Simulation summary

| formula | space group | case | method | remark | result | observed |
|---|---|---|---|---|---|---|
| film of tetragonal PbBrF (001) on cubic CsF (100) | - | - | r2SCAN+rVV10 with HSE06 band edges | - | VBM of PbBrF relative to CsF -0.376 eV; CBM of PbBrF relative to CsF -4.46 eV | - |
| Cs2S5 | P212121 | - | r2SCAN+rVV10 | - | bulk modulus B 14 GPa | - |
| CaRhIn4 | Pmma | - | r2SCAN meta-GGA | - | ħω_ph at 50% of cumulative ρ(77 K) 10 meV | - |
| tetragonal LaNiRhSbP | P4/nmm, No. 129 | - | r2SCAN meta-GGA | - | mean imaginary dielectric constant ε₂ due to interband transitions at wavelengths of 800 to 2500 nm 33 | - |
| orthorhombic MgHf2O5 | Cmcm, No. 63 | hafnium interstitial, in the growth that favours it most | r2SCAN with HSE06 band edges | further charges may be stable | formation energy at the VBM for charge state +2 -6.01 eV; formation energy at the VBM for charge state +1 -1.13 eV | - |
| trigonal LaTlI | P-3m1, No. 164 | two-dimensional (2D) nanosheet, 1 layer | HSE06+D3 | - | theoretical minimum direct band gap 1.336 eV | - |
| β-manganese selenide | - | - | r2SCAN and HSE06 | - | high-frequency dielectric constant ε_∞ 5.39; ε_ion 2.43; refr. index 2.32; birefringence δ 0.000; sub-bandgap reflectance 0.158; optical polarizability 7.06 Å³ per formula unit | MnSe (Fm-3m): refractive index 3.12 (at 589 nm); MnSe (α, Fm-3m): electronic permittivity 8 (between 0.1 and 1.0 eV, infrared reflectivity dispersion analysis) |
| amorphous Ge–Te–Se (34 at.% Ge, 20 at.% Te and 46 at.% Se) | - | - | r2SCAN+rVV10 | a learned potential made the glass; this method failed its lab check; its conductivities tend to be low | Allen-Feldman thermal conductivity at 600 K 0.142 W m⁻¹ K⁻¹ | - |
| Sc2HfO2 | Immm | - | r2SCAN meta-GGA | - | wavenumber of the lowest-lying optical phonon at the Brillouin zone centre (negative if imaginary) 96.32 cm^-1 | - |
| trigonal InGeSe3 | P-31m, No. 162 | - | HSE06 + SOC | - | a-axis electrical conductivity per relaxation time σ/τ of the undoped material at 900 K 0.0019 ×10¹⁸ per Ω m s; undoped electrical conductivity over relaxation time along the c axis at 900 K 0.0015 ×10¹⁸ per Ω m s | - |
| Ir3CuZn4 | I4/mmm | - | r2SCAN+SOC | - | mean density of states in a window of roughly ±0.2 eV centred on E_F 0.386 states/eV per atom | - |
| Pt3Zn3Ga | R-3m | - | r2SCAN meta-GGA | - | product of resistivity and electron mean free path along the least favourable axis 16.6 ×10⁻¹⁶ Ω m² | - |
| monoclinic InF2 | C2/m, No. 12 | - | r2SCAN meta-GGA | - | CBM effective mass 0.58 m₀ | - |
| hexagonal TaB2 (0001) on top of 4H SiC (0001)B, fit 2 | - | - | r2SCAN+rVV10 | this method failed a lab check: work of separation | work of separation 5.34 J/m^2 | - |
| orthorhombic SrCaAuAl | Amm2, No. 38 | - | DFT (PBEsol) | - | wavenumber of the lowest-lying optical phonon at the Brillouin zone centre (negative if imaginary) 81.23 cm^-1; λ_e-ph 0.489; conduction-electron mean free path at 300 K 4.722 nm | - |
| monoclinic YSc2In3Te6 | C2/m, No. 12 | (001) face, terminated by a half-occupied layer of In, with 3 Te beneath | r2SCAN+rVV10 | - | change in distance of the outermost In atoms from the slab midplane on relaxation -0.32 Å | - |
| monoclinic SRO | C2/m, No. 12 | - | r2SCAN shifted to the HSE06 gap | - | refractive index n (λ → ∞) 2.84; high-frequency dielectric constant ε_∞ 8.04; real refractive index (589 nm) 3.66; birefringence in the long-wavelength limit 1.129; birefringence at 589 nm 2.321; E_onset (direct absorption, α = 1/μm) 1.85 eV | - |
| cubic ScZrRuZn | F-43m, No. 216 | - | mBEEF | - | theoretical bandgap 0.00 eV | - |
| orthorhombic Na2PbI4 | Cmmm, No. 65 | +1.2% biaxial strain in the (001) plane | WC | - | theoretical minimum direct band gap 2.991 eV | - |
| orthorhombic Ag2NiPO4 | Pmn21, No. 31 | - | r2SCAN+U | - | NN P–O separation 1.54 Å; NN Ni–O separation 1.94 Å; NN Ag–O separation 2.40 Å | - |
| hexagonal Zr5Sn3P | P63/mcm, No. 193 | - | r2SCAN meta-GGA | - | DOS at the Fermi level (SOC included) 0.43 per eV per atom | - |
| trigonal bismuth triiodide | P-31m, No. 162 | - | HSE06 + SOC | - | intrinsic Seebeck coefficient at 900 K -566 μV K⁻¹ | - |
| orthorhombic MgTi5Co6 | Immm, No. 71 | - | r2SCAN meta-GGA | - | Ti-3d N(E_F) per eV per Ti atom 0.45; Co-3d N(E_F) per eV per Co atom 0.14 | - |
| CdSe (000-1) with a NbC overlayer | - | - | r2SCAN with HSE06 band edges | this method failed a lab check: a barrier's change between two contacts on one III–V crystal; this method failed a lab check: a barrier's change between two nitrides or other such compounds on Si or Ge | Schottky barrier height for electrons 0.25 eV; Schottky barrier height for holes 1.17 eV | - |